Calculated properties

Interstitial Se in Cu2MoSe4 (P-42m) (in the growth that favours it most) was studied in r2SCAN+rVV10 with HSE06 band edges, where its formation energy with Fermi level in mid gap equals 1.52 eV.
Within r2SCAN meta-GGA, Li3H2F (Immm, orthorhombic) is found to have a lowest optical phonon at the zone centre (negative if imaginary) of 280.2 cm⁻¹, a mean electronic relative permittivity of 2.865 and a long-wavelength refractive index (mean over directions) of 1.693.
Within r2SCAN+rVV10, Ga2Te2IBr (Cm) is found to have a hole mass (along b) of 0.55 m_e, a hole mass (at 20° from [101]) of 1.4 m_e and a hole mass (at 23° from [10−1]) of 2.3 m_e.
Hf2C (P-3m1, trigonal) was studied in HSE06 hybrid DFT, where its formation energy equals -0.73 eV/atom.
Within HSE06 hybrid DFT, the Ag–Zn complex (Ag_Zn–Zn_i) in wurtzite ZnO is found to have a binding energy (positive if they attract) (Ag_Zn(-1) + Zn_i(+2) → Ag_Zn–Zn_i(+1)) of 2.04 eV.
Within r2SCAN meta-GGA, Eu2OsH6 (Fm-3m, cubic) is found to have a bulk over shear modulus of 1.79, a longitudinal sound speed of 3.59 km/s, a transverse sound speed of 2.03 km/s, a mean sound speed of 2.26 km/s, a Debye temperature of 296 K and a minimum lattice thermal conductivity of 0.82 W/(m K).
Within r2SCAN meta-GGA, PdGa6 (Cmcm, orthorhombic) is found to have a shear modulus of 12 GPa and a Young's modulus of 33 GPa.
Within DFT (PBEsol), Ca6VO8 (Fm-3m, cubic) is found to have a lattice constant a of 9.333 Å.
LaBiV2O8 (I-4, tetragonal) was studied in HSE06 hybrid DFT, where its theoretical band gap equals 3.94 eV.
Within r2SCAN+rVV10 shifted to the HSE06 gap, Tl3Pu2SbSe6 (C2/m, monoclinic) is found to have a refractive index at long wavelengths of 3.16, an electronic permittivity of 9.98, a refractive index at 589 nm of 3.84, a birefringence at long wavelengths of 0.080, a birefringence at 589 nm of 0.272 and an onset of direct absorption at 1 per μm of 1.42 eV.
Within DFT (PBEsol), LuMn6Se8 (Fm-3m, cubic) (remark: not the ground state) is found to have a volume of 28.0 Å³/atom.
Within r2SCAN meta-GGA, a neutral vacancy on the Cu sublattice (V_Cu) in Hf3Pt2CuIn2Sb (I-4m2, tetragonal) (Cu-rich) is found to have a formation energy of 2.55 eV.
Within r2SCAN meta-GGA, TaP (P-6m2, hexagonal) is found to have a volume of 15.8 Å³/atom.
Within r2SCAN meta-GGA, SrZrRh (P4/nmm, tetragonal) (remark: metallic, and in good metals electrons carry most of the heat) is found to have a bulk over shear modulus of 2.66, a longitudinal sound speed of 3.48 km/s, a transverse sound speed of 1.74 km/s, a mean sound speed of 1.96 km/s, a Debye temperature of 194 K and a minimum lattice thermal conductivity of 0.43 W/(m K).
Within r2SCAN+rVV10, I4/mmm In(101) on C2/m CuAl(001) is found to have a work of separation of 2.09 J/m², a shortest distance across of 2.58 Å and a contact potential of -0.492 eV.
Within r2SCAN meta-GGA, the Zn 2p core level of stannite Cu2ZnGeS4 (I-42m) (reference: zinc, in space group 194) is found to have a binding energy from the valence band top of 1022.13 eV, a binding energy shift of 0.33 eV, an initial state part of the shift of -0.69 eV and a screening part of the shift of 1.02 eV.
CaVF5 (P21/c, monoclinic) was studied in r2SCAN+U, where its mean Bader basin volume (Ca) equals 11.8 Å³, its mean Bader basin volume (V) equals 7.8 Å³ and its mean Bader basin volume (F) equals 15.8 Å³.
Within DFT (PBEsol), Rb2K2AgAuSb2 (Pm) is found to have a mean electron effective mass of 0.36 m_e.
Within r2SCAN+U, Ni13Al4Sb2Si2O28 (C2/m, monoclinic) is found to have a formation energy of -1.94 eV/atom.
Interstitial Li (Li_i) in tetragonal LiBO2 (in the growth that favours it most) was studied in r2SCAN with HSE06 band edges, where its formation energy with Fermi level in mid gap equals 2.21 eV.
Within r2SCAN meta-GGA, Ti5Pd5Pt2 (C2/m, monoclinic) is found to have an interband ε2 (0.5 eV) of 85, an interband ε2 (0.75 eV) of 51, an interband ε2 (1 eV) of 37, an interband ε2 (1.25 eV) of 32, an interband ε2 (1.5 eV) of 29 and an interband ε2 (2 eV) of 23.
Within r2SCAN+D3(BJ), TaTi2Se6 (C2/m, monoclinic) (-3.6% biaxial strain in the (001) plane, other dimensions held) is found to have a mean distance to the nearest neighbour of 2.531 Å, a shortest distance from Ti to its first shell of neighbours of 2.512 Å and a longest distance from Ti to its first shell of neighbours of 2.561 Å.
Within B3LYP, Cl replacing O (Cl_O) (site 1 of 3) in huntite-type TbAl3B4O12 (1 in 24) is found to have a theoretical widest gap near the Fermi level of 3.211 eV, a theoretical gap between filled and empty levels of 0.000 eV, a net spin moment of the cell of 11 μB and a largest spin moment on one atom of 5.412 μB.
Within r2SCAN meta-GGA, Na4Al3Ge3O12I (P-43n) is found to have a gap slope with pressure of 76.4 meV/GPa, a theoretical gap slope with log volume of -4.43 eV, a theoretical least direct gap slope with log volume of -4.43 eV and a hydrostatic bulk modulus of 57.9 GPa.
NbVO4 (I41/a, tetragonal) was studied in r2SCAN+U, where its field gradient Vzz (Nb) equals 11.2 ×10²¹ V/m², its field gradient's asymmetry (Nb) equals 0.00, its quadrupole coupling size (Nb) equals 86.8 MHz, its highest NQR line (Nb) equals 14.5 MHz, its field gradient Vzz (V) equals 3.52 ×10²¹ V/m² and its field gradient's asymmetry (V) equals 0.00.
ordered SrCaSi0.5Ge0.5 (Imma, orthorhombic) was studied in DFT (PBEsol), where its theoretical smallest direct gap equals 0.453 eV.
Within DFT (PBEsol), Cd replacing Ag (Cd_Ag) in BaMg2AgZn (I4mm, tetragonal) (1 in 9) is found to have a substitution energy of 0.09 eV.
Within derived from DFT (r2SCAN), Li5Cd4Al2VS12 (P2, monoclinic) is found to have a band gap of the r2SCAN run from which G0W0 starts of 0.99 eV.
CdZn5S4Se2 (P3m1, trigonal) was studied in Stillinger-Weber (force field), where its volume equals 21.6 Å³/atom.
Within r2SCAN meta-GGA, Sc2Cu3 (Fdd2, orthorhombic) is found to have a bulk modulus of 101 GPa.
Within r2SCAN+rVV10, C6H9N3O5S (Cc, monoclinic) is found to have an elastic constant (C46) of 1.2 GPa.
Within r2SCAN meta-GGA, Mg8IrZn2 (Imm2, orthorhombic) is found to have a states at the Fermi level per eV per atom of its element (Ir 5d) of 0.35 and a states at the Fermi level per eV per atom of its element (Zn 3d) of 0.003.